DFT results

La2Ni3RuSi4 (P-4m2), 99Ru Mössbauer spectrum by r2SCAN → isomer shift against Ru metal (Ru) -0.21 mm/s, quadrupole coupling (Ru) -0.06 mm/s, field gradient Vzz (Ru) -0.77 ×10²¹ V/m², field gradient's asymmetry (Ru) 0.00
TaNb6Ru (I4/mmm), 99Ru Mössbauer spectrum by r2SCAN → isomer shift against Ru metal (Ru) 0.04 mm/s, quadrupole coupling (Ru) 0.12 mm/s, field gradient Vzz (Ru) 1.59 ×10²¹ V/m², field gradient's asymmetry (Ru) 0.00
CaRuGe (P4/nmm), 99Ru Mössbauer spectrum by r2SCAN → isomer shift against Ru metal (Ru) -0.46 mm/s, quadrupole coupling (Ru) 0.62 mm/s, field gradient Vzz (Ru) 8.05 ×10²¹ V/m², field gradient's asymmetry (Ru) 0.00
double perovskite Sr2EuRuO6, 99Ru Mössbauer spectrum by r2SCAN → isomer shift against Ru metal (Ru) 0.07 mm/s, quadrupole coupling (Ru) -0.08 mm/s, field gradient Vzz (Ru) -1.06 ×10²¹ V/m², field gradient's asymmetry (Ru) 0.32
EuRuTeO6 (P-31c), 99Ru Mössbauer spectrum by r2SCAN → isomer shift against Ru metal (Ru) -0.40 mm/s, quadrupole coupling (Ru) -0.99 mm/s, field gradient Vzz (Ru) -12.7 ×10²¹ V/m², field gradient's asymmetry (Ru) 0.59
FeRuIrSi (F-43m), 99Ru Mössbauer spectrum by r2SCAN → isomer shift against Ru metal (Ru) -0.50 mm/s, quadrupole coupling (Ru) 0.00 mm/s
AcRhRuO6 (P312), 99Ru Mössbauer spectrum by r2SCAN → isomer shift against Ru metal (Ru) 0.07 mm/s, quadrupole coupling (Ru) 0.33 mm/s, field gradient Vzz (Ru) 4.28 ×10²¹ V/m², field gradient's asymmetry (Ru) 0.46
DyRu2Zn20 (Fd-3m), 99Ru Mössbauer spectrum by r2SCAN → isomer shift against Ru metal (Ru) -0.44 mm/s, quadrupole coupling (Ru) -0.66 mm/s, field gradient Vzz (Ru) -8.49 ×10²¹ V/m², field gradient's asymmetry (Ru) 0.00
VRuRh4 (Cmmm), 99Ru Mössbauer spectrum by r2SCAN → isomer shift against Ru metal (Ru) 0.04 mm/s, quadrupole coupling (Ru) -0.23 mm/s, field gradient Vzz (Ru) -2.96 ×10²¹ V/m², field gradient's asymmetry (Ru) 0.28
V3Mo2Ru (P4/mmm), 99Ru Mössbauer spectrum by r2SCAN → isomer shift against Ru metal (Ru) 0.07 mm/s, quadrupole coupling (Ru) -0.38 mm/s, field gradient Vzz (Ru) -4.97 ×10²¹ V/m², field gradient's asymmetry (Ru) 0.00
Ca2Ru2C3 (P21/c), 99Ru Mössbauer spectrum by r2SCAN → isomer shift against Ru metal (Ru) 0.12 mm/s, quadrupole coupling (Ru) 0.63 mm/s, field gradient Vzz (Ru) 8.12 ×10²¹ V/m², field gradient's asymmetry (Ru) 0.55
RuTe8Cl2 (C2/c), 99Ru Mössbauer spectrum by r2SCAN+rVV10 → isomer shift against Ru metal (Ru) -0.53 mm/s, quadrupole coupling (Ru) -0.27 mm/s, field gradient Vzz (Ru) -3.52 ×10²¹ V/m², field gradient's asymmetry (Ru) 0.31
ScNiRuSn (F-43m), 99Ru Mössbauer spectrum by r2SCAN → isomer shift against Ru metal (Ru) -0.45 mm/s, quadrupole coupling (Ru) 0.00 mm/s
TaMn4Ru (F-43m), 99Ru Mössbauer spectrum by r2SCAN → isomer shift against Ru metal (Ru) -0.18 mm/s, quadrupole coupling (Ru) 0.08 mm/s, field gradient Vzz (Ru) 1.09 ×10²¹ V/m², field gradient's asymmetry (Ru) 0.20
RhRuF6 (P312), 99Ru Mössbauer spectrum by r2SCAN → isomer shift against Ru metal (Ru) -0.73 mm/s, quadrupole coupling (Ru) 1.42 mm/s, field gradient Vzz (Ru) 18.4 ×10²¹ V/m², field gradient's asymmetry (Ru) 0.01
La2RuN3 (Immm), 99Ru Mössbauer spectrum by r2SCAN → isomer shift against Ru metal (Ru) 0.01 mm/s, quadrupole coupling (Ru) 1.23 mm/s, field gradient Vzz (Ru) 15.9 ×10²¹ V/m², field gradient's asymmetry (Ru) 0.57
Zr3Ru2Au (P4/mmm), 99Ru Mössbauer spectrum by r2SCAN → isomer shift against Ru metal (Ru) 0.00 mm/s, quadrupole coupling (Ru) 0.00 mm/s, field gradient Vzz (Ru) 0.036 ×10²¹ V/m², field gradient's asymmetry (Ru) 0.00
Ru2O2F3 (C2/c), 99Ru Mössbauer spectrum by r2SCAN → isomer shift against Ru metal (Ru) -0.49 mm/s, quadrupole coupling (Ru) -1.08 mm/s, field gradient Vzz (Ru) -14.0 ×10²¹ V/m², field gradient's asymmetry (Ru) 0.25
Nb3RuIr2 (Cmmm), 99Ru Mössbauer spectrum by r2SCAN → isomer shift against Ru metal (Ru) -0.02 mm/s, quadrupole coupling (Ru) 0.42 mm/s, field gradient Vzz (Ru) 5.43 ×10²¹ V/m², field gradient's asymmetry (Ru) 0.02